Simulation summary

| Formula | Symmetry | System | Method | Remark | Result |
|---|---|---|---|---|---|
| trigonal CaBr<sub>2</sub>·6H<sub>2</sub>O | P321 | N at the O position, site 3e at 0.3 0 0 | r²SCAN+rVV10 with HSE06 band edges | - | (0/+1) donor level above the valence band 1.34 eV; (0/+1) donor level below the conduction band 4.03 eV; (-1/0) acceptor level above the valence band 1.57 eV; (-1/0) acceptor level below the conduction band 3.80 eV |
| orthorhombic Cd<sub>2</sub>HgS<sub>3</sub> | Cmc2<sub>1</sub> | F at the S position, site 4a at 0 0.17 0.62 | DFT-HSE06 | - | (0/+1) donor level above the valence band 1.60 eV; (0/+1) donor level below the conduction band 0.01 eV |
| beta-BeO | - | Li interstitial defect | r²SCAN with HSE06 band edges | - | (0/+1) donor level above the valence band 7.77 eV; (0/+1) donor level below the conduction band 1.36 eV |
| tetragonal Hf<sub>2</sub>ON<sub>2</sub> | I4/mmm | S at the N position | DFT-HSE06 | - | (-1/+1) transition level above the valence band 2.67 eV; (-1/+1) transition level below the conduction band 0.36 eV |
| tetragonal ScBa<sub>2</sub>O<sub>3</sub>F | I4mm | F monovacancy | DD-RSH-CAM | - | (0/+1) donor level above the valence band 4.10 eV; (0/+1) donor level below the conduction band 2.41 eV; (-1/0) acceptor level above the valence band 5.43 eV; (-1/0) acceptor level below the conduction band 1.07 eV |
| monoclinic Pd<sub>2</sub>BaS<sub>4</sub> | P2<sub>1</sub>/m | Cl at the S position, site 2e at 0.8 0.25 0.51 | DFT-HSE06 | - | (0/+1) donor level above the valence band 0.59 eV; (0/+1) donor level below the conduction band 1.20 eV; (-1/0) acceptor level above the valence band 1.17 eV; (-1/0) acceptor level below the conduction band 0.61 eV |
| rhombohedral GaInZnO<sub>4</sub> | R3m | Sn at the In position | DFT-HSE06 | further charges may be stable | (0/+1) donor level above the valence band 3.00 eV; (0/+1) donor level below the conduction band 0.03 eV |
| orthorhombic ZnCa<sub>2</sub>O<sub>3</sub> | Cmc2<sub>1</sub> | F at the O position, site 4a at 0 0.37 0.05 | r²SCAN with HSE06 band edges | - | (-1/+1) transition level above the valence band 3.67 eV; (-1/+1) transition level below the conduction band 0.40 eV |
| alpha-Al<sub>2</sub>O<sub>3</sub> | R-3c | P at the Al position | DFT-HSE06 | - | (-4/-2) transition level above the valence band 7.22 eV; (-4/-2) transition level below the conduction band 0.88 eV |
| RbCu2VS4 | Ama2 | Ba on Rb's site | r²SCAN with HSE06 band edges | further charges may be stable | (0/+1) donor level above the valence band 1.51 eV; (0/+1) donor level below the conduction band 0.63 eV |
| ordered Hf<sub>0.5</sub>Zr<sub>0.5</sub>O<sub>2</sub> | Pc | Ta–vacancy defect pair (Ta<sub>Hf</sub>–V<sub>O</sub>), an ordered alloy | DFT-r2SCAN | - | (+1/+3) transition level above the valence band 2.76 eV; (0/+1) donor level above the valence band 3.74 eV; (-1/0) acceptor level above the valence band 4.05 eV; (-2/-1) double acceptor level above the valence band 4.05 eV; (-3/-2) triple acceptor level above the valence band 4.22 eV |
| tetragonal ThOSe | P4/nmm | O monovacancy | DD-RSH-CAM | further charges may be stable | (+1/+2) double donor level above the valence band 0.90 eV; (+1/+2) double donor level below the conduction band 0.88 eV; (0/+1) donor level above the valence band 1.50 eV; (0/+1) donor level below the conduction band 0.28 eV |
| cubic TiMg<sub>6</sub>O<sub>8</sub> | Fm-3m | F at the O position, site 24e at 0.23 0 0 | r²SCAN with HSE06 band edges | further charges may be stable | (0/+1) donor level above the valence band 4.65 eV; (0/+1) donor level below the conduction band 0.82 eV |
| Ag3PS4 | Pmn21 | As on S's site, site 4b at 0.22 0.66 0.57 | DFT-HSE06 | - | (0/+1) donor level above the valence band 0.15 eV; (0/+1) donor level below the conduction band 2.09 eV; (-1/0) acceptor level above the valence band 1.06 eV; (-1/0) acceptor level below the conduction band 1.18 eV |
| monoclinic ordered ZnTe<sub>0.5</sub>S<sub>0.5</sub> | Cm | Li at the Zn position, site 2a at 0.74 0 0.2 | r²SCAN with HSE06 band edges | - | (-1/0) acceptor level above the valence band 0.05 eV; (-1/0) acceptor level below the conduction band 2.06 eV |
| monoclinic Cu<sub>2</sub>SiS<sub>3</sub> | - | P at the Si position | DFT-HSE06 | - | (0/+1) donor level above the valence band 0.66 eV; (0/+1) donor level below the conduction band 1.80 eV; (-1/0) acceptor level above the valence band 0.98 eV; (-1/0) acceptor level below the conduction band 1.47 eV |